Computed values

crystal  space group  functional  excess energy of the non-polar reference phase over the polar crystal [meV/atom]
germanium monosulfide  #186  r2SCAN+rVV10  143
ScCuLa2Se5  #36  r2SCAN  64.1